La₃As₂Te in P3̄m1 by r2SCAN → r2SCAN resistivity of a square wire of width 8 nm at room temperature 51.4 μΩ·cm
LaCoGe₂Si in I4mm by r2SCAN → r2SCAN resistivity of a square wire of width 8 nm at room temperature 35.5 μΩ·cm